Calculated properties

Formula; Space group; Functional; Result
ZnLiCsS₂; No. 119; r2SCAN meta-GGA; unit cell volume (Z = 2) 231.4 Å³
CsO; No. 64; r2SCAN meta-GGA; unit cell volume (16 atoms) 420.1 Å³